First-principles data

monoclinic ZrO2 (P21/c), Ge on Zr's site next to Sc on Zr's site / r2SCAN meta-GGA / E_rel (lowest found at r = 4.56 Å, q = -1, zero at the nearest pair) 0.08 eV
α-Al2O3, substitutional yttrium impurity at the aluminum site next to a substitutional lanthanum impurity at the aluminum site / r2SCAN meta-GGA / E_rel (lowest found at r = 3.85 Å, q = 0, zero at the nearest pair) 0.73 eV